Simulation summary

intermetallic Ti5Tc3 (P4/mmm, tetragonal) by r2SCAN => signed spin polarisation of the current (majority +, minority −) 17 %, smallest principal plasma frequency 2.78 eV, plasma frequency maximized over polarization directions 4.33 eV, bulk resistivity times mean free path, ρ_0λ 13.3 10⁻¹⁶ Ω m², ρλ figure of merit along the optimum axis 10.7 10⁻¹⁶ Ω m², ρ_0λ along the worst transport axis 26.2 10⁻¹⁶ Ω m²
intermetallic Pt2Al3 (P-3m1, trigonal) by r2SCAN => signed spin polarisation of the current (majority +, minority −) 0.00 %, smallest principal plasma frequency 4.29 eV, plasma frequency maximized over polarization directions 6.06 eV, bulk resistivity times mean free path, ρ_0λ 17.3 10⁻¹⁶ Ω m², ρλ figure of merit along the optimum axis 14.4 10⁻¹⁶ Ω m², ρ_0λ along the worst transport axis 28.8 10⁻¹⁶ Ω m²
AlB2-type YSi2 by r2SCAN => signed spin polarisation of the current (majority +, minority −) 0.00 %, smallest principal plasma frequency 5.37 eV, plasma frequency maximized over polarization directions 7.85 eV, bulk resistivity times mean free path, ρ_0λ 8.1 10⁻¹⁶ Ω m², ρλ figure of merit along the optimum axis 6.9 10⁻¹⁶ Ω m², ρ_0λ along the worst transport axis 12.7 10⁻¹⁶ Ω m²
copper sulfide Cu4S5 (R3m, rhombohedral) by r²SCAN+rVV10 => signed spin polarisation of the current (majority +, minority −) 0.00 %, RMS Fermi velocity v_F,rms 4.74 10⁵ m/s, smallest principal plasma frequency 1.56 eV, bulk resistivity times mean free path, ρ_0λ 19.7 10⁻¹⁶ Ω m², ρλ figure of merit along the optimum axis 14.1 10⁻¹⁶ Ω m², ρ_0λ along the worst transport axis 94.9 10⁻¹⁶ Ω m²
dysprosium platinum germanide DyPt2Ge2 (I4/mmm, tetragonal) by r²SCAN+rVV10 => signed spin polarisation of the current (majority +, minority −) 0.00 %, RMS Fermi velocity v_F,rms 6.04 10⁵ m/s, smallest principal plasma frequency 4.83 eV, bulk resistivity times mean free path, ρ_0λ 11.7 10⁻¹⁶ Ω m², ρλ figure of merit along the optimum axis 9.5 10⁻¹⁶ Ω m², ρ_0λ along the worst transport axis 13.3 10⁻¹⁶ Ω m²
lutetium indium carbide Lu2InC (P63/mmc, hexagonal) by r2SCAN => signed spin polarisation of the current (majority +, minority −) 0.00 %, smallest principal plasma frequency 0.56 eV, plasma frequency maximized over polarization directions 4.52 eV, bulk resistivity times mean free path, ρ_0λ 28.3 10⁻¹⁶ Ω m², ρλ figure of merit along the optimum axis 19.3 10⁻¹⁶ Ω m², ρ_0λ along the worst transport axis 389.9 10⁻¹⁶ Ω m²
zirconium telluride Zr3Te (I-4, tetragonal) by r2SCAN => signed spin polarisation of the current (majority +, minority −) 0.00 %, smallest principal plasma frequency 1.20 eV, plasma frequency maximized over polarization directions 1.43 eV, bulk resistivity times mean free path, ρ_0λ 44.4 10⁻¹⁶ Ω m², ρλ figure of merit along the optimum axis 40.8 10⁻¹⁶ Ω m², ρ_0λ along the worst transport axis 53.6 10⁻¹⁶ Ω m²
barium hafnium tantalum oxide Ba2HfTaO6 (Fm-3m, cubic) by r²SCAN+rVV10 => signed spin polarisation of the current (majority +, minority −) 0.00 %, RMS Fermi velocity v_F,rms 5.76 10⁵ m/s, smallest principal plasma frequency 3.62 eV, bulk resistivity times mean free path, ρ_0λ 21.6 10⁻¹⁶ Ω m², ρλ figure of merit along the optimum axis 21.6 10⁻¹⁶ Ω m², ρ_0λ along the worst transport axis 21.6 10⁻¹⁶ Ω m²
titanium germanide Ti3Ge2 (P4/mbm, tetragonal) by r2SCAN => signed spin polarisation of the current (majority +, minority −) 0.00 %, smallest principal plasma frequency 2.09 eV, plasma frequency maximized over polarization directions 2.28 eV, bulk resistivity times mean free path, ρ_0λ 23.3 10⁻¹⁶ Ω m², ρλ figure of merit along the optimum axis 22.5 10⁻¹⁶ Ω m², ρ_0λ along the worst transport axis 25.4 10⁻¹⁶ Ω m²
magnesium rhodium antimonide MgRhSb (F-43m, cubic) by r2SCAN => signed spin polarisation of the current (majority +, minority −) 0.00 %, smallest principal plasma frequency 6.72 eV, plasma frequency maximized over polarization directions 6.72 eV, bulk resistivity times mean free path, ρ_0λ 8.8 10⁻¹⁶ Ω m², ρλ figure of merit along the optimum axis 8.8 10⁻¹⁶ Ω m², ρ_0λ along the worst transport axis 8.8 10⁻¹⁶ Ω m²
Sc3SiN2 (P63/mmc, hexagonal) by r2SCAN => signed spin polarisation of the current (majority +, minority −) 0.00 %, smallest principal plasma frequency 1.56 eV, plasma frequency maximized over polarization directions 4.24 eV, bulk resistivity times mean free path, ρ_0λ 24.5 10⁻¹⁶ Ω m², ρλ figure of merit along the optimum axis 17.7 10⁻¹⁶ Ω m², ρ_0λ along the worst transport axis 108.0 10⁻¹⁶ Ω m²